r2SCAN, harmonic gives CaLiSbSiO₆ (space group P4₂/n, No. 86) a softest optical mode frequency at the Γ point (r2SCAN, negative for an unstable mode) of 112 cm^-1, a r2SCAN frequency of the highest-lying Γ phonon before the LO-TO correction of 827 cm^-1, a lowest phonon frequency at cell-doubling wave vectors from r2SCAN (negative values denote imaginary modes) of 99 cm^-1, a r2SCAN most negative phonon frequency (0 if no imaginary modes) of 0 cm^-1, a phonon cutoff frequency from r2SCAN of 858 cm^-1 and a mode-averaged phonon frequency ω_avg from the r2SCAN meta-GGA of 415 cm^-1. r2SCAN, harmonic predicts that Be₂Fe (space group Fd-3m, No. 227) has a softest optical mode frequency at the Γ point (r2SCAN, negative for an unstable mode) of 248 cm^-1, a r2SCAN frequency of the highest-lying Γ phonon before the LO-TO correction of 915 cm^-1, a lowest phonon frequency at cell-doubling wave vectors from r2SCAN (negative values denote imaginary modes) of 194 cm^-1, a r2SCAN most negative phonon frequency (0 if no imaginary modes) of 0 cm^-1, a phonon cutoff frequency from r2SCAN of 915 cm^-1 and a mode-averaged phonon frequency ω_avg from the r2SCAN meta-GGA of 443 cm^-1.